{"compound": "wurtzite MgSe", "space_group": "P6₃mc", "system": "temperature: 300", "method": "HSE06 hybrid DFT", "lattice thermal conductivity along the c axis at 300 K (BTE, HSE06) [W/m-K]": 26.36}
{"compound": "ZnTe (zinc telluride)", "system": "temperature: 300", "method": "HSE06 hybrid DFT", "lattice thermal conductivity along the c axis at 300 K (BTE, HSE06) [W/m-K]": 17.29, "experiment": "thermal conductivity 0.18 W/(cm K) (cubic, 300 K)"}
{"compound": "AgInSi₂AsP₃", "space_group": "P1", "system": "temperature: 300, grain: 50", "method": "HSE06 hybrid DFT", "lattice thermal conductivity along the c axis at 300 K (BTE, HSE06) [W/m-K]": 9.65, "bulk-normalised phonon thermal conductivity κph/κph,bulk at grain size d = 50 nm and T = 300 K (HSE06) [%]": 25}
{"compound": "InGaAl2N4", "space_group": "P-4m2", "system": "temperature: 300", "method": "HSE06 hybrid DFT", "lattice thermal conductivity along the c axis at 300 K (BTE, HSE06) [W/m-K]": 51.91}